| crystal | space group | system | functional | remark | result |
|---|---|---|---|---|---|
| monoclinic hafnium dioxide | P21/c, no. 14 | defect pair of an O self-interstitial and a W substitutional on Hf | DFT (r2SCAN) | W_Hf–O_i(-2) is lower with its parts further apart | binding energy (positive if they attract) (W_Hf(0) + O_i(-2) → W_Hf–O_i(-2)) -0.19 eV |
| alpha-aluminium oxide | - | defect pair of a N substitutional on O and a Mg substitutional on Al | hybrid DFT (HSE06) | Mg_Al–N_O(-2) is lower with its parts further apart | binding energy (positive if they attract) (Mg_Al(-1) + N_O(-1) → Mg_Al–N_O(-2)) -1.01 eV |